First-principles data

## Ba3HfIr2O9 [P63/mmc, no. 194]
r²SCAN results
interband ε2 (3 eV): 0.56
interband ε2 (5 eV): 3.2

## MnRh4In3 [P4/mmm, no. 123]
r²SCAN results
interband ε2 (0.5 eV): 28
interband ε2 (0.75 eV): 26
interband ε2 (1 eV): 29
interband ε2 (1.25 eV): 25
interband ε2 (1.5 eV): 21
interband ε2 (2 eV): 19

## Nb5Ni4As4 [I4/m, no. 87]
r²SCAN results
interband ε2 (3 eV): 16
interband ε2 (5 eV): 10

## ScHf3 [P63/mmc]
r²SCAN results
interband ε2 (3 eV): 18
interband ε2 (5 eV): 5.6

## Sr3Ni4Ge4 [Immm, no. 71]
r²SCAN results
interband ε2 (0.5 eV): 66
interband ε2 (0.75 eV): 34
interband ε2 (1 eV): 32
interband ε2 (1.25 eV): 21
interband ε2 (1.5 eV): 15
interband ε2 (2 eV): 9.6

## CaSc2Zn9 [R-3m, no. 166]
r²SCAN results
interband ε2 (3 eV): 13
interband ε2 (5 eV): 7.6

## MgCuIn [P-62m, no. 189]
r²SCAN results
interband ε2 (0.5 eV): 121
interband ε2 (0.75 eV): 82
interband ε2 (1 eV): 49
interband ε2 (1.25 eV): 32
interband ε2 (1.5 eV): 20
interband ε2 (2 eV): 28

## Ag2Au4Sn [Cmmm, no. 65]
r²SCAN results
interband ε2 (3 eV): 6.6
interband ε2 (5 eV): 4.2

## Sc3Zr5 [Cmmm, no. 65]
r²SCAN results
interband ε2 (3 eV): 14
interband ε2 (5 eV): 5.9

## MoSi2-type FeAl2 [I4/mmm]
r²SCAN results
interband ε2 (0.5 eV): 0.00
interband ε2 (0.75 eV): 1.2
interband ε2 (1 eV): 6.1
interband ε2 (1.25 eV): 14
interband ε2 (1.5 eV): 14
interband ε2 (2 eV): 23

## La2AgIn [Pmm2, no. 25]
r²SCAN results
interband ε2 (3 eV): 11
interband ε2 (5 eV): 6.9

## Ba2Zn5Ge3 [Ibam]
r²SCAN results
interband ε2 (0.5 eV): 57
interband ε2 (0.75 eV): 45
interband ε2 (1 eV): 26
interband ε2 (1.25 eV): 19
interband ε2 (1.5 eV): 17
interband ε2 (2 eV): 20

## Ba2CuAsP [Cmc21]
r2SCAN+rVV10 results
interband ε2 (0.5 eV): 14
interband ε2 (0.75 eV): 3.0
interband ε2 (1 eV): 4.7
interband ε2 (1.25 eV): 5.2
interband ε2 (1.5 eV): 8.4
interband ε2 (2 eV): 6.9

## HfTiNb14 [Cmmm, no. 65]
r²SCAN results
interband ε2 (0.5 eV): 127
interband ε2 (0.75 eV): 59
interband ε2 (1 eV): 28
interband ε2 (1.25 eV): 20
interband ε2 (1.5 eV): 16
interband ε2 (2 eV): 15

## CrMn2Co [P4/mmm, no. 123]
r²SCAN results
interband ε2 (0.5 eV): 45
interband ε2 (0.75 eV): 36
interband ε2 (1 eV): 26
interband ε2 (1.25 eV): 23
interband ε2 (1.5 eV): 28
interband ε2 (2 eV): 22

## Ba4LaTa3O12 [Im-3m, no. 229]
r²SCAN results
interband ε2 (3 eV): 0.19
interband ε2 (5 eV): 1.7

## PdAg2Zn6 [P-62m, no. 189]
r²SCAN results
interband ε2 (3 eV): 13
interband ε2 (5 eV): 3.5

## Sr3Mg4Ga4 [Immm, no. 71]
r²SCAN results
interband ε2 (0.5 eV): 38
interband ε2 (0.75 eV): 37
interband ε2 (1 eV): 29
interband ε2 (1.25 eV): 18
interband ε2 (1.5 eV): 19
interband ε2 (2 eV): 11

## NiRu2Ga3 [P4/mmm, no. 123]
r²SCAN results
interband ε2 (3 eV): 9.4
interband ε2 (5 eV): 7.5

## Mg2RhAg [Fm-3m, no. 225]
r²SCAN results
interband ε2 (3 eV): 12
interband ε2 (5 eV): 2.7

## NiPtCuIn [F-43m, no. 216]
r²SCAN results
interband ε2 (0.5 eV): 30
interband ε2 (0.75 eV): 15
interband ε2 (1 eV): 18
interband ε2 (1.25 eV): 18
interband ε2 (1.5 eV): 14
interband ε2 (2 eV): 17

## Ta3Ir [Pm-3n]
r²SCAN results
interband ε2 (3 eV): 19
interband ε2 (5 eV): 9.2

## LaY2Zr [R3m, no. 160]
r²SCAN results
interband ε2 (0.5 eV): 91
interband ε2 (0.75 eV): 52
interband ε2 (1 eV): 37
interband ε2 (1.25 eV): 31
interband ε2 (1.5 eV): 26
interband ε2 (2 eV): 22

## TbOsB4 [Pbam, no. 55]
r²SCAN results
interband ε2 (3 eV): 13
interband ε2 (5 eV): 12